crystal; symmetry; theory; result
Br1 I2 Se1; Imm2; r²SCAN; "unit cell volume 383.8 Å³; number of atoms in the cell 8"
Ba1 Cd1 Mn1 O4; Fmm2; PET-OMat-S (machine-learned potential); unit cell volume (Z = 4) 386.3 Å³
Pb2Zr3S8; C2/m; r²SCAN; unit cell volume (Z = 2) 665.9 Å³
SrZn2As2; I4/mmm; r²SCAN; unit cell volume (Z = 2) 217.4 Å³
Cu1 Pd6 W1; P4/mmm; r²SCAN; unit cell volume (8 atoms) 116.2 Å³
Zr4BN; Cmmm; r²SCAN; unit cell volume (12 atoms) 209.2 Å³
cubic cesium lead bromide; -; PET-OMat-S+D3(BJ) (machine-learned potential); "unit cell volume 208.2 Å³; number of atoms in the cell 5"
Al1 As3 Ga5 N3; P3m1; GGA-PBEsol; "unit cell volume (12 atoms) 197.2 Å³; volume per atom 16.44 Å³"